formula & symmetry & functional & result \\
\hline
CsSrRu3IrAs4 & Pmm2 & r2SCAN & average surface energy γ$_{avg}$ of the Wulff particle 0.67 J/m^2; area fraction of the dominant facet family in the Wulff shape 59 %; flatness of the equilibrium crystal shape 3.25; Wulff shape elongation 1.01; sphericity (Wulff construction) 0.75; formation energy E$_{f}$ of 5 nm NPs -0.506 eV per atom \\
rhombohedral Sc$_{2}$SbSe & No. 166 & r2SCAN & average surface energy γ$_{avg}$ of the Wulff particle 0.51 J/m^2; area fraction of the dominant facet family in the Wulff shape 100 %; flatness of the equilibrium crystal shape 1; Wulff shape elongation 1.01; sphericity (Wulff construction) 0.81; formation energy E$_{f}$ of 5 nm NPs -1.348 eV per atom \\
Cr3Sb5O16 & C2/c & r2SCAN+U & average surface energy γ$_{avg}$ of the Wulff particle 0.83 J/m^2; area fraction of the dominant facet family in the Wulff shape 53 %; flatness of the equilibrium crystal shape 2.36; Wulff shape elongation 1.16; formation energy E$_{f}$ of 5 nm NPs -1.787 eV per atom \\